DFT results

Ni5Ir4Ga4 (I4/m, no. 87) by DFT-r2SCAN -> energy above hull 49 meV/atom, cohesive energy 5.11 eV/atom, states at Fermi level 0.61 per eV per atom, unenhanced Sommerfeld coefficient 18.6 mJ/(mol K²), density 13.51 g/cm³, formation energy with spin-orbit coupling -0.253 eV/atom
SrMg6Ge2 (P4/mmm, no. 123) by DFT-r2SCAN -> energy above hull 51 meV/atom, cohesive energy 2.48 eV/atom, states at Fermi level 0.30 per eV per atom, unenhanced Sommerfeld coefficient 6.30 mJ/(mol K²), density 3.02 g/cm³
EuCu4As2 (R-3m, no. 166) by DFT-r2SCAN -> energy above hull 24 meV/atom, cohesive energy 3.80 eV/atom, states at Fermi level 0.33 per eV per atom, unenhanced Sommerfeld coefficient 5.53 mJ/(mol K²), density 8.14 g/cm³
Ta2V3Mo (R-3m) by DFT-r2SCAN -> energy above hull 0.0 meV/atom, cohesive energy 6.11 eV/atom, states at Fermi level 0.33 per eV per atom, unenhanced Sommerfeld coefficient 4.68 mJ/(mol K²), density 10.96 g/cm³, formation energy with spin-orbit coupling -0.182 eV/atom
HoCu2Si2 (I4/mmm, no. 139) by DFT-r2SCAN -> energy above hull 0.0 meV/atom, states at Fermi level 0.22 per eV per atom, unenhanced Sommerfeld coefficient 2.65 mJ/(mol K²), density 7.52 g/cm³
Ta2Cu (I4/mcm) by DFT-r2SCAN -> energy above hull 35 meV/atom, cohesive energy 6.57 eV/atom, states at Fermi level 0.62 per eV per atom, unenhanced Sommerfeld coefficient 4.38 mJ/(mol K²), density 14.86 g/cm³, formation energy with spin-orbit coupling 0.022 eV/atom
Ni8InSn2 (Immm, no. 71) by DFT-r2SCAN -> energy above hull 90 meV/atom, cohesive energy 4.24 eV/atom, states at Fermi level 0.72 per eV per atom, unenhanced Sommerfeld coefficient 18.7 mJ/(mol K²), density 9.25 g/cm³, formation energy with spin-orbit coupling -0.048 eV/atom
Y7AsS5 (Cmcm, no. 63) by DFT-r2SCAN -> energy above hull 33 meV/atom, cohesive energy 5.58 eV/atom, states at Fermi level 0.45 per eV per atom, unenhanced Sommerfeld coefficient 13.8 mJ/(mol K²), density 4.90 g/cm³
CaPd3P2 (C2/m, no. 12) by DFT-r2SCAN -> energy above hull 31 meV/atom, cohesive energy 4.36 eV/atom, states at Fermi level 0.45 per eV per atom, unenhanced Sommerfeld coefficient 6.36 mJ/(mol K²), density 7.02 g/cm³
La4AsP2Se (P2/m) by r2SCAN+rVV10 -> energy above hull 0.0 meV/atom, cohesive energy 5.72 eV/atom, states at Fermi level 0.25 per eV per atom, unenhanced Sommerfeld coefficient 4.72 mJ/(mol K²), density 5.69 g/cm³
Mo2FeB2 (P4/mbm, no. 127) by DFT-r2SCAN -> energy above hull 0.0 meV/atom, cohesive energy 6.11 eV/atom, states at Fermi level 0.38 per eV per atom, unenhanced Sommerfeld coefficient 4.50 mJ/(mol K²), density 8.50 g/cm³; vs experimental value: density = 8.441 g/cm³
Ca2Au3 (Cmcm) by DFT-r2SCAN -> energy above hull 29 meV/atom, cohesive energy 3.67 eV/atom, states at Fermi level 0.37 per eV per atom, unenhanced Sommerfeld coefficient 4.35 mJ/(mol K²), density 9.29 g/cm³, formation energy with spin-orbit coupling -0.778 eV/atom
Ti3ZnN (P63/mmc, no. 194) by DFT-r2SCAN -> energy above hull 101 meV/atom, cohesive energy 4.97 eV/atom, states at Fermi level 0.30 per eV per atom, unenhanced Sommerfeld coefficient 3.55 mJ/(mol K²), density 5.43 g/cm³
Ba2Cu3O4Br2 (I4/mmm, no. 139) by DFT-r2SCAN -> energy above hull 1 meV/atom, cohesive energy 4.37 eV/atom, states at Fermi level 0.12 per eV per atom, unenhanced Sommerfeld coefficient 3.2 mJ/(mol K²), density 5.03 g/cm³
BaSrAgAu (Amm2) by DFT-r2SCAN -> energy above hull 15 meV/atom, cohesive energy 3.06 eV/atom, states at Fermi level 0.67 per eV per atom, unenhanced Sommerfeld coefficient 6.28 mJ/(mol K²), density 6.72 g/cm³, formation energy with spin-orbit coupling -0.530 eV/atom
Cu3Au4Zn2 (C2/m, no. 12) by DFT-r2SCAN -> energy above hull 3 meV/atom, cohesive energy 3.28 eV/atom, states at Fermi level 0.24 per eV per atom, unenhanced Sommerfeld coefficient 5.13 mJ/(mol K²), density 13.95 g/cm³, formation energy with spin-orbit coupling -0.146 eV/atom
Cu2NiInS4 (I-42m, no. 121) by DFT-r2SCAN -> energy above hull 23 meV/atom, cohesive energy 3.83 eV/atom, states at Fermi level 0.24 per eV per atom, unenhanced Sommerfeld coefficient 4.56 mJ/(mol K²), density 4.68 g/cm³
BiMn7O12 (C2/m) by r2SCAN+U -> energy above hull 34 meV/atom, states at Fermi level 0.13 per eV per atom, unenhanced Sommerfeld coefficient 6.4 mJ/(mol K²), density 6.24 g/cm³, formation energy with spin-orbit coupling -1.891 eV/atom
Y2Mn4Zn3C3 (C2/c, no. 15) by DFT-r2SCAN -> energy above hull 17 meV/atom, cohesive energy 4.31 eV/atom, states at Fermi level 0.37 per eV per atom, unenhanced Sommerfeld coefficient 10.3 mJ/(mol K²), density 6.35 g/cm³
VNi6Rh2 (C2/m, no. 12) by DFT-r2SCAN -> energy above hull 55 meV/atom, cohesive energy 4.93 eV/atom, states at Fermi level 0.93 per eV per atom, unenhanced Sommerfeld coefficient 19.71 mJ/(mol K²), density 9.72 g/cm³
Ru2TiGa (P4/mmm) by DFT-r2SCAN -> energy above hull 24 meV/atom, cohesive energy 5.69 eV/atom, states at Fermi level 0.65 per eV per atom, unenhanced Sommerfeld coefficient 6.16 mJ/(mol K²), density 9.52 g/cm³
Sr4PdCu3 (Pmm2) by DFT-r2SCAN -> energy above hull 26 meV/atom, cohesive energy 3.06 eV/atom, states at Fermi level 0.45 per eV per atom, unenhanced Sommerfeld coefficient 8.48 mJ/(mol K²), density 4.79 g/cm³
Fe5Sn (Cmmm, no. 65) by DFT-r2SCAN -> energy above hull 54 meV/atom, cohesive energy 4.38 eV/atom, states at Fermi level 0.68 per eV per atom, unenhanced Sommerfeld coefficient 9.54 mJ/(mol K²), density 8.36 g/cm³, formation energy with spin-orbit coupling 0.054 eV/atom
cubic perovskite BaGeO3 (Pm-3m) by DFT-r2SCAN -> energy above hull 196 meV/atom, cohesive energy 5.19 eV/atom, states at Fermi level 0.007 per eV per atom, unenhanced Sommerfeld coefficient 0.085 mJ/(mol K²), density 7.13 g/cm³; vs experimental value: BaGeO3 (hexagonal): density = 4.73 g/cm³
Ti3Pt4Cu (Pmma) by DFT-r2SCAN -> energy above hull 44 meV/atom, cohesive energy 5.95 eV/atom, states at Fermi level 0.44 per eV per atom, unenhanced Sommerfeld coefficient 8.24 mJ/(mol K²), density 13.78 g/cm³, formation energy with spin-orbit coupling -0.857 eV/atom
CoTe (P4/nmm) by r2SCAN+rVV10 -> energy above hull 149 meV/atom, cohesive energy 3.74 eV/atom, states at Fermi level 0.68 per eV per atom, unenhanced Sommerfeld coefficient 3.22 mJ/(mol K²), density 7.04 g/cm³, formation energy with spin-orbit coupling 0.012 eV/atom; vs experimental value: CoTe (B8, P63/mmc): density = 8.77 g/cm³; CoTe (NiAs type, P63/mmc): formation enthalpy = -37.6 kJ/mol (298 K)
Y3As2Te (P-3m1, no. 164) by r2SCAN+rVV10 -> energy above hull 1 meV/atom, cohesive energy 5.42 eV/atom, states at Fermi level 0.23 per eV per atom, unenhanced Sommerfeld coefficient 3.18 mJ/(mol K²), density 5.81 g/cm³, formation energy with spin-orbit coupling -1.808 eV/atom
Sc3Pd5 (Cmmm, no. 65) by DFT-r2SCAN -> energy above hull 22 meV/atom, cohesive energy 4.97 eV/atom, states at Fermi level 0.50 per eV per atom, unenhanced Sommerfeld coefficient 9.52 mJ/(mol K²), density 8.26 g/cm³
TlBa7(BO3)6 (R-3, no. 148) by DFT-r2SCAN -> energy above hull 7 meV/atom, cohesive energy 6.05 eV/atom, states at Fermi level 0.37 per eV per atom, unenhanced Sommerfeld coefficient 27.8 mJ/(mol K²), density 5.19 g/cm³, formation energy with spin-orbit coupling -2.778 eV/atom
BaIn2Ge2 (I4/mmm) by DFT-r2SCAN -> energy above hull 44 meV/atom, cohesive energy 3.32 eV/atom, states at Fermi level 0.32 per eV per atom, unenhanced Sommerfeld coefficient 3.75 mJ/(mol K²), density 6.27 g/cm³
Co2FeSi (P4/mmm, no. 123) by DFT-r2SCAN -> energy above hull 114 meV/atom, cohesive energy 5.00 eV/atom, states at Fermi level 0.39 per eV per atom, unenhanced Sommerfeld coefficient 3.68 mJ/(mol K²), density 7.62 g/cm³
MgPd6P (R-3, no. 148) by DFT-r2SCAN -> energy above hull 82 meV/atom, cohesive energy 4.16 eV/atom, states at Fermi level 0.45 per eV per atom, unenhanced Sommerfeld coefficient 8.56 mJ/(mol K²), density 9.31 g/cm³